DFT results

| formula | space group | system | functional | remark | result |
|---|---|---|---|---|---|
| tetragonal CuAlTe₂(001) deposited on tetragonal AlInAs₂(001) [zincblende (100)], coincidence cell 4 | - | - | r2SCAN+rVV10 with dielectric-dependent hybrid r2SCAN band edges | not checked against measurements | valence offset (film less substrate) 0.57 eV; conduction offset (film less substrate) 1.21 eV |
| Na2UF8 | I4/mmm | Na vacancy | HSE06 | - | transition level above valence band (+1/0) 0.78 eV; transition level below conduction band (+1/0) 3.88 eV; transition level above valence band (0/-1) 1.40 eV; transition level below conduction band (0/-1) 3.27 eV |
| ordered Mg₀.₂Hg₀.₈Te | I4̄m2 | (1110)-oriented surface, terminated by MgHg₄Te₅ over MgHg₄Te₅ | r2SCAN+rVV10 | - | outer atoms move out from slab middle (Te) 0.24 Å; outer atoms move out from slab middle (Hg) -0.63 Å; outer atoms move out from slab middle (Mg) -0.60 Å |
| LaNi5Ge2 | Immm | - | r2SCAN | - | states at the Fermi level per eV per atom of its element (La 5d) 0.36; states at the Fermi level per eV per atom of its element (La 4f) 0.051; states at the Fermi level per eV per atom of its element (Ni 3d) 0.67; states at the Fermi level per eV per atom of its element (Ge 4s) 0.017; states at the Fermi level per eV per atom of its element (Ge 4p) 0.38 |
| Yb2(C2O4)(HPO3)2·4H2O | P-1 | - | r2SCAN | - | bulk over shear modulus 1.90; longitudinal sound speed 4.86 km/s; transverse sound speed 2.70 km/s; mean sound speed 3.01 km/s; Debye temperature 415 K; minimum lattice thermal conductivity 1.2 W/(m K) |
| YTaN₂ | P3m1 | 25% unlike-species pairs, P3m1 ordering | r2SCAN | - | volume 12.3 Å³/atom |
| YbSn | P4/mmm | (001)-oriented surface, terminated by Yb over Sn | r2SCAN | - | work function 3.55 eV |
| In0.4375Ga0.5625As0.1875Sb0.8125/Al0.6875Ga0.3125As0.25Sb0.75 on InAs(110) | - | - | HSE06 with spin–orbit coupling | - | electron barrier from the first layer into the second 0.574 eV; hole barrier from the first layer into the second 0.458 eV; calculated first layer's gap 0.298 eV; calculated second layer's gap 1.330 eV |
| Rb2P2SO5 | Imm2 | - | PBEsol | - | lowest optical phonon at the zone centre (negative if imaginary) -69.34 cm⁻¹; mean electronic relative permittivity 2.420; long-wavelength refractive index (mean over directions) 1.556 |
| Nb₃O₇F | Cm | - | r2SCAN | signs depend on the cell's orientation | piezoelectric stress coefficient (e11) 0.02 C/m²; piezoelectric stress coefficient (e12) -0.03 C/m²; piezoelectric stress coefficient (e13) 0.01 C/m²; piezoelectric stress coefficient (e15) 0.05 C/m²; piezoelectric stress coefficient (e24) 0.04 C/m²; piezoelectric stress coefficient (e26) 0.06 C/m² |
| Y₂MgAg | P4/mmm | - | r2SCAN | - | volume 25.6 Å³/atom |
| LiRhS₂ | P3̄m1 | (101̄0)-oriented surface, thickness t = 6.2 Å | TASK | - | surface electron affinity 5.09 eV |